With r2SCAN meta-GGA, we obtain for LaZnPO in P4/nmm a net magnetic moment of 0.00 μB/formula unit. With r2SCAN meta-GGA, we obtain for Zr2AgIn in P4/mmm a net magnetic moment of 0.00 μB/formula unit. Calculations on Gd3CuO6 in P-1 with M06-2X (remark: other calculations of this phase find no net moment) yield a net magnetic moment of 21.0 μB/formula unit. Calculations on Mn(OH)Br in P6_3mc with r2SCAN+rVV10 yield a net magnetic moment of 0.00 μB/formula unit. Calculations on alpha-boric oxide with HSE06 hybrid DFT yield a net magnetic moment of 0.00 μB/formula unit. Calculations on LaAsS in P2_1/m with r2SCAN+D4 yield a net magnetic moment of 0.00 μB/formula unit. Calculations on Ba2MgIrO6 in Fm-3m with r2SCAN meta-GGA yield a net magnetic moment of 0.00 μB/formula unit. Calculations on Pd2Ni3 in Pm with HISS (remark: doubtful: the cells may be in different spin or electronic states, so their differences needn't come from the stated change; another spin order may be lower) yield a net magnetic moment of 3.78 μB/formula unit.